Simulation summary

| formula | symmetry | theory | result |
|---|---|---|---|
| Ga3Hf4 | No. 191 | r2SCAN | average Bader charge of Hf 0.68 e; average Bader charge of Ga -0.91 e |
| C4H10ClF2N | No. 14 | r2SCAN+rVV10 | average Bader charge of C 0.38 e; average Bader charge of H 0.17 e; average Bader charge of N -1.12 e; average Bader charge of Cl -0.77 e; average Bader charge of F -0.69 e |
| AgPt2Mg2Sc5 | No. 127 | r2SCAN | average Bader charge of Sc 1.40 e; average Bader charge of Mg 0.66 e; average Bader charge of Pt -3.09 e; average Bader charge of Ag -2.14 e |
| Fe6La12Ge | No. 204 | r2SCAN | average Bader charge of La 0.77 e; average Bader charge of Fe -1.21 e; average Bader charge of Ge -1.93 e |
| ordered Cs1.5Rb0.5ReO4 | No. 12 | r2SCAN | average Bader charge of Cs 0.89 e; average Bader charge of Rb 0.88 e; average Bader charge of Re 2.57 e; average Bader charge of O -1.09 e |
| NiAgBr4 | No. 10 | r2SCAN+U+rVV10 | average Bader charge of Ag 0.64 e; average Bader charge of Ni 1.02 e; average Bader charge of Br -0.42 e |
| three-layer Aurivillius Ti3Bi2La2O12 | - | r2SCAN | average Bader charge of La 2.17 e; average Bader charge of Bi 1.99 e; average Bader charge of Ti 2.32 e; average Bader charge of O -1.27 e |
| TiPt2S6 | No. 12 | r2SCAN+rVV10 | average Bader charge of Pt 0.52 e; average Bader charge of Ti 1.89 e; average Bader charge of S -0.49 e |
| Sn3Zn4Ba | No. 123 | r2SCAN | average Bader charge of Ba 1.26 e; average Bader charge of Zn 0.02 e; average Bader charge of Sn -0.44 e |
| Ca4SiN4 | No. 14 | r2SCAN | average Bader charge of Ca 1.43 e; average Bader charge of Si 3.05 e; average Bader charge of N -2.19 e |
| Co2NbP | No. 62 | r2SCAN | average Bader charge of Nb 1.34 e; average Bader charge of Co -0.22 e; average Bader charge of P -0.89 e |
| C11H9N3O4 | No. 11 | r2SCAN+rVV10 | average Bader charge of C 0.62 e; average Bader charge of H 0.24 e; average Bader charge of O -1.25 e; average Bader charge of N -1.30 e |
| Ta2Sr3O8 | No. 15 | r2SCAN | average Bader charge of Sr 1.63 e; average Bader charge of Ta 2.93 e; average Bader charge of O -1.34 e |
| Al2Zn2S5 | No. 4 | r2SCAN | average Bader charge of Zn 0.97 e; average Bader charge of Al 2.35 e; average Bader charge of S -1.33 e |
| Ti3CrIr2 | P4/mmm | r2SCAN | average Bader charge of Ti 1.35 e; average Bader charge of Cr -0.78 e; average Bader charge of Ir -1.64 e |
| SnMn2F6 | No. 12 | r2SCAN+U | average Bader charge of Mn 1.65 e; average Bader charge of Sn 1.69 e; average Bader charge of F -0.83 e |
| MoCu2KCl8 | No. 2 | r2SCAN+U+rVV10 | average Bader charge of K 0.88 e; average Bader charge of Cu 0.86 e; average Bader charge of Mo 1.98 e; average Bader charge of Cl -0.57 e |
| Pd20La3Ge6 | No. 225 | r2SCAN | average Bader charge of La 1.63 e; average Bader charge of Pd -0.36 e; average Bader charge of Ge 0.39 e |
| Fe3Cr | No. 223 | r2SCAN | average Bader charge of Cr 0.39 e; average Bader charge of Fe -0.13 e |
| La7NBr12 | No. 148 | r2SCAN+rVV10 | average Bader charge of La 1.55 e; average Bader charge of N -2.03 e; average Bader charge of Br -0.73 e |
| PbGaO(BO3) | Pnma | r2SCAN | average Bader charge of Pb 1.38 e; average Bader charge of Ga 2.03 e; average Bader charge of B 2.40 e; average Bader charge of O -1.45 e |
| ordered W0.5Mo0.5SeS | No. 187 | r2SCAN+rVV10 | average Bader charge of W 1.15 e; average Bader charge of Mo 1.33 e; average Bader charge of Se -0.56 e; average Bader charge of S -0.68 e |
| V2Ti3O9 | No. 15 | r2SCAN+U | average Bader charge of Ti 2.40 e; average Bader charge of V 1.97 e; average Bader charge of O -1.24 e |
| ZrSrSb2 | No. 166 | r2SCAN+rVV10 | average Bader charge of Sr 1.37 e; average Bader charge of Zr 1.61 e; average Bader charge of Sb -1.49 e |